Calculated properties

Crystal	Symmetry	Case	Functional	Result
MgCd7Te8	F-43m, cubic	Mg 2p3/2 XPS peak	HSE06	binding energy E_B (E_VBM = 0) 49.65 eV
PbCu3O2Se2	Fmm2, orthorhombic	-	PBEsol	N(E) within ~0.2 eV of E_F 0.316 states/eV per atom